Computed values

InSbCl6 (C2/m) by PBEsol -> conventional cell volume (Z = 2) 464.5 Å³
CuInSO (C2/m) by r²SCAN+D3(BJ) -> conventional cell volume (Z = 4) 276.0 Å³, volume per atom 17.25 Å³
Sc4SiN3 (P6_3/mmc) by HSE06 -> conventional cell volume (16 atoms) 209.4 Å³
SrCaSn2S4 (P2/m) by vdW-DF2 -> conventional cell volume 219.6 Å³, number of formula units Z 1, volume per atom 27.45 Å³
TaNbPt2 (C2/m) by r2SCAN -> conventional cell volume 259.2 Å³, number of formula units Z 4
ZrGeTe (P4/nmm) by LDA -> conventional cell volume 123.6 Å³, number of atoms in the cell 6, volume per atom 20.59 Å³
Sc2ZrO (P63/mmc) by r2SCAN -> conventional cell volume (8 atoms) 139.1 Å³
TaW2Sn (Ama2) by N12 -> conventional cell volume 271.5 Å³, number of atoms in the cell 16
CsLuS2 (P6_3/mmc) by PET-OMAD-S (machine-learned potential) -> conventional cell volume 214.4 Å³, number of atoms in the cell 8
CdGe2O5 (P-1) by MACE-MPA-0 (machine-learned potential) (remark: doubtful) -> conventional cell volume (16 atoms) 190.0 Å³, volume per atom 11.88 Å³
Zn5S4Se (Imm2) by r2SCAN -> conventional cell volume 402.9 Å³, number of atoms in the cell 20, volume per atom 20.14 Å³
wolframite-type gallium orthoniobate by r2SCAN -> conventional cell volume 127.2 Å³, number of formula units Z 2